Calculated properties

When monoclinic Rh3Ir2 (space group #11) is calculated with DFT (r2SCAN), the average QTAIM atomic volume of Rh is 13.3 Å3 and the average QTAIM atomic volume of Ir is 14.8 Å3.
When zinc-blende cadmium selenide (+2.25% uniaxial deformation along [111]) is calculated with DFT (r2SCAN), the orientationally averaged effective hole mass (harmonic average) is 0.233 m0, the E_strain is 2.523 meV/atom and the uniaxial stress (tension positive) is 1.366 GPa. Measurements on unstrained CdSe (P63mc) find a hole mass of 0.6 m_e (density-of-states).
When tetragonal Bi2RuO6 (space group #136) is calculated with DFT (r2SCAN), the magnetic moment is 0.0 μB/atom.
We ran DFT (r2SCAN) on BeGeAsP (space group Cc) and found that its electron effective mass at 15° from the a axis is 0.30 m0, its electron effective mass along the b axis is 0.33 m0 and its electron effective mass at 15° from the normal to the ab plane is 0.66 m0.
When monoclinic Ba3H2As4O14 (space group #15) is calculated with DFT (r2SCAN), the calculated bandgap energy is 4.5 eV.
We ran DD-RSH-CAM on Y_Sr in monoclinic strontium yttrium tantalate (space group #14) (remark: further charges may be stable) and found that its trap level E_t − E_v (+1/0) is 6.14 eV and its trap depth E_c − E_t (+1/0) is 0.75 eV.
When Au_Mo in trigonal molybdenum phosphide (space group #156) (1 out of 18) is calculated with DFT (r2SCAN) (remark: doubtful), the substitution energy E_sub is 3.7 eV.
When rhombohedral ordered Cd0.6Hg0.4Se0.2Te0.8 (space group #160) is calculated with SevenNet-0 (machine-learned potential), the formation energy is -0.4 eV atom⁻¹.
When MoNi (space group Pmma) (+2.25% shear strain between [001] and [100]) is calculated with PET-MAD-S 1.6 (machine-learned potential), the wavenumber of the lowest-lying optical phonon at the Brillouin zone centre (negative if imaginary) is 87.32 1/cm.
When rhombohedral Ba4ZrO6 (space group #167) is calculated with DFT (r2SCAN), the ρ is 6.05 g cm⁻³, the ΔE vs. competing phases is 53 meV/atom and the cohesive energy is 5.91 eV atom⁻¹.
We ran DFT (r2SCAN) on cubic Ti2ReOs (space group #225) and found that its reflectance at 450 nm is 50 %, its reflectance at 550 nm is 53 %, its reflectance at 633 nm is 54 % and its reflectance at 650 nm is 53 %.
When cubic Sc4ON3 (space group #221) is calculated with DFT (r2SCAN), the imaginary part of the dielectric constant due to interband transitions at 0.5 eV is 18, the imaginary part of the dielectric constant due to interband transitions at 0.75 eV is 3.9, the imaginary part of the dielectric constant due to interband transitions at 1 eV is 1.5, the imaginary part of the dielectric constant due to interband transitions at 1.25 eV is 0.85, the imaginary part of the dielectric constant due to interband transitions at 1.5 eV is 0.56 and the imaginary part of the dielectric constant due to interband transitions at 2 eV is 0.39.